Computed values

| Formula | Symmetry | Functional | Formation energy per atom [eV per atom] |
|---|---|---|---|
| PbAs2O6 | P-31m | PBEsol | -1.38 |
| Li2Mg2In | R-3m | PBEsol | -0.20 |